Calculations on an interstitial chlorine atom in bixbyite In2O3 with DD-RSH-CAM (remark: further charges may be stable) yield a zero phonon line (hole capture at charge -1) of 2.60 eV, a relaxation energy (hole capture at charge -1) of 1.25 eV, a mean phonon energy (hole capture at charge -1) of 42 meV, a lower bound on the Huang Rhys factor (hole capture at charge -1) of 30.2, a classical barrier to nonradiative capture (hole capture at charge -1) of 0.36 eV and an emission peak if radiative (hole capture at charge -1) of 1.35 eV. With r²SCAN with HSE06 band edges, we obtain for a bismuth-on-barium antisite defect in rhombohedral Ba2BiSbO6 (R-3, #148) (remark: further charges may be stable) a zero phonon line (hole capture at charge 0) of 1.96 eV, a relaxation energy (hole capture at charge 0) of 1.44 eV, a mean phonon energy (hole capture at charge 0) of 32 meV, a lower bound on the Huang Rhys factor (hole capture at charge 0) of 45.8 and a classical barrier to nonradiative capture (hole capture at charge 0) of 0.05 eV. Calculations on an oxygen vacancy defect in monoclinic RbBe2P3O10 (C2/c, #15) (site 8f at 0.2 0.12 0.6) with r²SCAN with HSE06 band edges (remark: further charges may be stable) yield a zero phonon line (electron capture at charge +2) of 5.15 eV, a relaxation energy (electron capture at charge +2) of 4.33 eV, a mean phonon energy (electron capture at charge +2) of 15 meV, a lower bound on the Huang Rhys factor (electron capture at charge +2) of 291.1 and a classical barrier to nonradiative capture (electron capture at charge +2) of 0.04 eV. With HSE06, we obtain for tantalum substituting for silicon in hafnon (HfSiO4) a zero phonon line (hole capture at charge 0) of 5.18 eV, a relaxation energy (hole capture at charge 0) of 1.27 eV, a mean phonon energy (hole capture at charge 0) of 71 meV, a lower bound on the Huang Rhys factor (hole capture at charge 0) of 17.9, a classical barrier to nonradiative capture (hole capture at charge 0) of 3.01 eV and an emission peak if radiative (hole capture at charge 0) of 3.91 eV.